Calculated properties

We ran DFT-r2SCAN on trigonal BeF₆Ra₂ [#164] and found that its total spin moment is 0.00 μB/formula unit.
We ran r2SCAN+rVV10 on orthorhombic GeSb₂Sr₅ [#62] and found that its total spin moment per formula unit is 0.00 μB.